crystal; space group; theory; computed bandgap energy [eV]
double perovskite YNaCs2Cl6; -; evGW0@r²SCAN; 8.43
ZnSrSe2; Pmn21, No. 31; r²SCAN+rVV10; 1.86
NiCr2B2; Immm, No. 71; DFT-r2SCAN; 0.29
TiTe3; P21/m, No. 11; HSEsol; 0.00